DFT results

| Formula | Symmetry | Theory | Remark | Result |
|---|---|---|---|---|
| Cu₃In | P6₃/mmc, hexagonal | r²SCAN | - | unit cell volume 110.7 Å³; number of atoms in the cell 8 |
| MgNiZrTi3O10 | P-1 | HSE | - | unit cell volume 347.2 Å³; number of atoms in the cell 32; volume per atom 10.85 Å³ |
| BaAgPO₄ | I4̄, tetragonal | vdW-DF-C09 | doubtful: it relaxed to a cell whose proportions differ from the given one's by over 8% | unit-cell volume 254.8 Å³; number of formula units Z 2; volume per atom 18.20 Å³ |
| hcp Ge | - | MACE-MPA-0 (machine-learned potential) | - | unit cell volume (2 atoms) 39.12 Å³ |
| TaAlSi | P3₁12, trigonal | mBEEF | - | unit cell volume (9 atoms) 135.7 Å³ |
| Sr3Ca3As4N2 | P-62m | GGA-PBEsol | - | conventional cell volume 288.4 Å³; number of formula units Z 1 |
| SnGe₂ | P6̄m2, hexagonal | GFN1-xTB (tight binding) | - | cell volume 323.2 Å³; number of atoms in the cell 12 |
| At₂ICl | Pm, monoclinic | r2SCAN+rVV10 | - | unit-cell volume 652.6 Å³; number of atoms in the cell 16 |
| CSi₃ | Pmmn, orthorhombic | GGA-PBEsol | - | volume of the unit cell 117.6 Å³; number of formula units Z 2 |
| SrCaIr₂O₆ | Amm2, orthorhombic | LAK | doubtful | unit cell volume 245.4 Å³; number of atoms in the cell 20; volume per atom 12.27 Å³ |
| Cr₂NiPtN | P4/mmm, tetragonal | BEEF-vdW | doubtful | cell volume V (5 atoms) 58.51 Å³ |
| AgCNS | R3m, rhombohedral | HSE | - | unit cell volume (hexagonal axes) 282.3 Å³; number of atoms in the cell 12; volume per atom 23.53 Å³ |
| VS₂ | Fmm2, orthorhombic | r2SCAN+rVV10 | - | cell volume 214.8 Å³; number of formula units Z 4 |
| La₃Ta₂N₅O₂ | I4/mmm, tetragonal | MACE-MPA-0 (machine-learned potential) | - | unit cell volume (Z = 2) 346.0 Å³ |
| C₂CuN₂S₂ | P2₁/c, monoclinic | HSE06+D3(BJ) | - | unit-cell volume (Z = 2) 244.1 Å³ |
| Y₂₄Al₇ReO₄₈ | P1, triclinic | r²SCAN | - | unit cell volume 1054 Å³; number of atoms in the cell 80 |
| cubic perovskite PbMoO3 | Pm-3m | r²SCAN | - | volume of the unit cell (Z = 1) 63.74 Å³ |
| ZrTa₃ | Fm3̄m, cubic | sX-LDA | - | unit cell volume (16 atoms) 290.9 Å³ |
| C15 YIr2 | Fd-3m | GGA-PBEsol | - | conventional cell volume 420.8 Å³; number of atoms in the cell 24 |
| PdZr₂ | I4/mcm, tetragonal | BLYP | - | unit cell volume 253.6 Å³; number of formula units Z 4; volume per atom 21.13 Å³ |
| MnIrF₆ | R3̄, rhombohedral | r²SCAN | - | volume of the conventional unit cell (hexagonal axes, Z = 3) 299.5 Å³; volume per atom 12.48 Å³ |
| Ga₁₂P₁₀Se₂S | P2₁, monoclinic | r²SCAN | - | volume of the conventional unit cell 1052 Å³; number of atoms in the cell 50; volume per atom 21.04 Å³ |
| LiPdGa₂ | Fm3̄m, cubic | PET-OMAD-S (machine-learned potential) | - | volume of the unit cell 224.9 Å³; number of formula units Z 4 |
| W2MoTe6 | P-6m2 | optPBE-vdW | - | cell volume (9 atoms) 249.7 Å³; volume per atom 27.74 Å³ |
| GeSiC₂ | Ama2, orthorhombic | r²SCAN | - | unit-cell volume (16 atoms) 226.9 Å³ |
| Sr₃GeS | P3m1, trigonal | MACE-MPA-0 (machine-learned potential) | - | unit cell volume (5 atoms) 183.2 Å³; volume per atom 36.63 Å³ |
| FeNi₆Cu | P4/mmm, tetragonal | GGA-PBEsol | - | unit cell volume 84.61 Å³; number of formula units Z 1 |
| As₄PI | P4mm, tetragonal | rev-vdW-DF2 | - | conventional cell volume 145.4 Å³; number of formula units Z 1 |
| Zr₄PdPtNi₂Si₄ | Pm, monoclinic | GGA-PBEsol | - | unit-cell volume (Z = 1) 206.7 Å³ |
| LaPdZn | Pnma, orthorhombic | HSE | - | unit cell volume 262.9 Å³; number of atoms in the cell 12 |
| CaSr₂RhO₅ | Immm, orthorhombic | r²SCAN | - | cell volume (18 atoms) 256.7 Å³; volume per atom 14.26 Å³ |
| 2H-WSSe | - | PET-OMat-S+D3(BJ) (machine-learned potential) | - | cell volume (6 atoms) 112.4 Å³; volume per atom 18.73 Å³ |